Compound	Symmetry	Theory	Imaginary part of the interband dielectric function at 0.5 eV	Imaginary part of the interband dielectric function at 0.75 eV	Imaginary part of the interband dielectric function at 1 eV	Imaginary part of the interband dielectric function at 1.25 eV	Imaginary part of the interband dielectric function at 1.5 eV	Imaginary part of the interband dielectric function at 2 eV
Sc3Pt4Ga4	Immm	r2SCAN	94	64	34	28	24	17